First-principles data

Sc2Co2Ga in Immm; r2SCAN; quadrupole coupling size (Co) 10.5 MHz; highest NQR line (Co) 2.19 MHz; field gradient Vzz (Ga) 10.6 ×10²¹ V/m²; field gradient's asymmetry (Ga) 0.71; quadrupole coupling size (Ga) 44.0 MHz; highest NQR line (Ga) 23.8 MHz
Y3PS2 in P-3m1, trigonal; PBEsol (remark: without LO-TO splitting); highest zone-center phonon frequency 318 cm-1
BaSrMgB2S6 in Cm, monoclinic, +1% isotropic strain within the (100) plane; r2SCAN; energy relative to the unstrained cell 1.476 meV/atom; mean in-plane stress, positive in tension 1.058 GPa
HfTiRuIr in F-43m, cubic; r2SCAN; nearest neighbours (Hf–Ir) 2.75 Å; nearest neighbours (Hf–Ru) 2.75 Å; nearest neighbours (Ti–Ru) 2.75 Å